{"compound": "CrB-type BTa", "method": "r²SCAN-L", "DOS near EF (about ±0.2 eV) [states/eV per atom]": 0.213, "mean magnitude of the group velocity on the Fermi surface [10⁵ m/s]": 6.383}
{"compound": "AgCu2AuSn2", "space_group": "I4mm", "method": "HISS+SOC", "DOS near EF (about ±0.2 eV) [states/eV per atom]": 0.266}
{"compound": "ordered BaSi0.25Ge0.75", "space_group": "Cm, monoclinic", "system": "-0.8% uniaxial strain along [010]", "method": "rev-vdW-DF2", "DOS near EF (about ±0.2 eV) [states/eV per atom]": 0.352}
{"compound": "FTe2W", "space_group": "R-3m, rhombohedral", "method": "HSE06", "DOS near EF (about ±0.2 eV) [states/eV per atom]": 0.391, "mean magnitude of the group velocity on the Fermi surface [10⁵ m/s]": 5.368}